Simulation summary

Crystal  Symmetry  Method  Result
Hf4CoNi  I422  r²SCAN  energy above hull 47 meV/atom; cohesive energy 6.06 eV/atom; states at Fermi level 0.64 per eV per atom; unenhanced Sommerfeld coefficient 9.00 mJ/(mol K²); density 12.87 g/cm³; formation energy with spin-orbit coupling -0.265 eV/atom
Y-Co-Ni compound Y3Co2Ni  P4/mmm  r²SCAN  energy above hull 25 meV/atom; cohesive energy 4.59 eV/atom; states at Fermi level 0.42 per eV per atom; unenhanced Sommerfeld coefficient 5.94 mJ/(mol K²); density 6.35 g/cm³